Computed values

Compound & Space group & Case & Method & Remark & Result & experimental value \\
\hline
K4AuBr2Cl & P2/m & - & r2SCAN+rVV10 & - & volume 34.0 Å³ per atom & - \\
(012) Ta₂NiAs surface & P2₁/m & no spin & PBEsol & - & surface energy 2.03 J/m² & - \\
EuBiW₂O₉ & Pnma & - & r2SCAN & - & effective density of valence states at 300 K 4.4e+20 per cm³; distance to the next valence band of its spin 0.00 eV; distance to the valence top of the other spin 0.01 eV & - \\
Hg₃Mg₃Se₅Te & P3m1 & - & MACE-MPA-0 (machine-learned potential) & - & lowest optical phonon at the zone centre (negative if imaginary) 19.05 cm⁻¹ & - \\
Ta2Ru3Sn2 & R3m & - & r2SCAN & - & isochoric specific heat at 298 K 0.182 J/(g K) & - \\
SrRu2Zn2B & P4/mmm & - & r2SCAN & - & mean Bader basin volume (Sr) 18.1 Å³; mean Bader basin volume (Ru) 18.7 Å³; mean Bader basin volume (Zn) 17.4 Å³; mean Bader basin volume (B) 9.8 Å³ & - \\
GeSeS & Pmmn & 4 + 4 superlattice & rev-vdW-DF2 & - & formation energy -0.28 eV per atom & - \\
K₂NaGaBr₄ & P2/m & - & r2SCAN + SOC & - & r2SCAN gap with the coupling 3.58 eV & - \\
Y₆PdBr₁₀ & P1̄ & - & r2SCAN+rVV10 & - & mean phonon frequency (Y) 142 cm-1; mean phonon frequency (Pd) 171 cm-1; mean phonon frequency (Br) 98 cm-1 & - \\
Ni₂AuGe₄ & R3̄m & - & r2SCAN & - & plasma energy (a) 6.4 eV; plasma energy (c) 4.1 eV & - \\
La₃(TeO₆)(BO₃) & P6₃ & - & r2SCAN & without LO-TO splitting & highest zone-center phonon 1303 cm⁻¹ & - \\
3C-SiC & - & silicon vacancy complexed with a nitrogen atom occupying a carbon lattice site & HSE06 & shallow levels aren't counted & highest stable charge 1 e; lowest stable charge -1 e & - \\
Zr3N2 & Immm & - & r2SCAN & - & bulk modulus 193 GPa & - \\
SrRhBi2 & P4/nmm & - & r2SCAN+rVV10 & - & states at Fermi level with spin-orbit coupling 0.52 per eV per atom & - \\
YScO₃ & P6₃cm & - & r2SCAN & - & static dielectric constant 15.1 & YScO3 (amorphous): static permittivity 17 (film) \\
SbSiSe₃ & R3̄ & - & r2SCAN+rVV10 & - & shear modulus 14.9 GPa; Young's modulus 38.2 GPa; Poisson ratio 0.28; density 4.86 g/cm³; hydrostatic bulk modulus 24.5 GPa; universal anisotropy index 2.7 & - \\